First-principles data

[PET-OMat-S (machine-learned potential)] Pb3Si3C2 in P3m1: unit cell volume (8 atoms) = 159.8 Å³
[r2SCAN] LiLa4AlTiO10 in Cmc21: unit cell volume (Z = 4) = 837.1 Å³
[r2SCAN] PaAlSi2 in P-3m1: unit cell volume (Z = 2) = 154.1 Å³, volume per atom = 19.26 Å³
[PBEsol] USbTe in P4/nmm: unit cell volume = 159.2 Å³, number of formula units Z = 2
[r2SCAN] Y2Rh3CuGa4 in P-4m2: unit cell volume = 174.6 Å³, number of formula units Z = 1
[r2SCAN] Gd16O23 in P1: unit cell volume = 631.4 Å³, number of formula units Z = 1
[PBE] Nd12Fe2Cd2In in I4/mmm: unit cell volume = 1019 Å³, number of formula units Z = 2, volume per atom = 29.97 Å³
[PBE] Ho5Co2Ni15Ge8 in Amm2: unit cell volume = 883.2 Å³, number of formula units Z = 2
[MACE-MPA-0 (machine-learned potential)] Ta2IrAl3 in P6_3/mmc: unit cell volume = 187.3 Å³, number of formula units Z = 2
[r2SCAN] Pt2SnTe3 in C2/m: unit cell volume = 611.8 Å³, number of atoms in the cell = 24, volume per atom = 25.49 Å³
[r2SCAN+rVV10] LaZnSb2 in P4/nmm: unit cell volume (8 atoms) = 209.0 Å³, volume per atom = 26.12 Å³
[r2SCAN] Ba3SrZn2 in P4/mmm: unit cell volume = 256.3 Å³, number of formula units Z = 1, volume per atom = 42.71 Å³
[LDA] VRu3B in Pm-3m: unit cell volume (5 atoms) = 61.52 Å³
[optPBE-vdW] YInCu2Te4 in P2/m: unit cell volume = 231.5 Å³, number of atoms in the cell = 8, volume per atom = 28.93 Å³
[PBEsol] Sc6Zr3SO2 in C2/m: unit cell volume (24 atoms) = 440.5 Å³, volume per atom = 18.35 Å³
[rev-vdW-DF2] wurtzite aluminium nitride in P6_3mc: unit cell volume (Z = 2) = 42.19 Å³, volume per atom = 10.55 Å³
[r2SCAN] Cs2Hf9N12 in C2/m: unit cell volume = 686.3 Å³, number of atoms in the cell = 46
[r2SCAN] Ni4AlSi3 in Pm: unit cell volume (Z = 1) = 97.04 Å³
[r2SCAN] trisodium orthovanadate in P-42_1c: unit cell volume (Z = 2) = 205.6 Å³
[LDA] Mg2SSe in P-4m2: unit cell volume = 94.11 Å³, number of formula units Z = 1
[SOGGA11] Y2Co3Rh in R-3m (remark: not the ground state; doubtful): unit cell volume (hexagonal axes) = 300.1 Å³, number of formula units Z = 3, volume per atom = 16.67 Å³
[PBEsol] KZnCoH6 in P312: unit cell volume = 94.19 Å³, number of formula units Z = 1, volume per atom = 10.47 Å³
[MS-PBEl] ZrTiO4 in C2: unit cell volume = 157.6 Å³, number of atoms in the cell = 12
[HSE06] LiAg2TaSe4 in P-42m: unit cell volume (Z = 1) = 247.2 Å³, volume per atom = 30.90 Å³
[PBE] LaGa2 in P6/mmm: unit cell volume = 72.78 Å³, number of formula units Z = 1
[PBE0] LiBaCl3 in Imma: unit cell volume = 483.2 Å³, number of atoms in the cell = 20
[r2SCAN] BaSrTaNbO6 in F-43m: unit cell volume = 539.7 Å³, number of atoms in the cell = 40
[MACE-MPA-0 (machine-learned potential)] ZnGa2SiAs3P in Cm: unit cell volume = 355.8 Å³, number of formula units Z = 2
[r2SCAN+rVV10] C8H7NO3 in Pc: unit cell volume (38 atoms) = 340.5 Å³
[PET-OMat-S (machine-learned potential)] K2Y2Se3S in Cm: unit cell volume = 465.7 Å³, number of atoms in the cell = 16, volume per atom = 29.11 Å³
[PBEsol] cubic perovskite caesium lead fluoride: unit cell volume = 111.8 Å³, number of formula units Z = 1
[PBE] Pd4GeSi3 in Pm: unit cell volume = 123.8 Å³, number of atoms in the cell = 8